crystal  symmetry  system  method  D(E) averaged from about 0.2 eV below to about 0.2 eV above EF [states/eV per atom]
Au2RhLu  P4/mmm, no. 123  at the lattice parameters of ScRhAu2  SCAN  0.129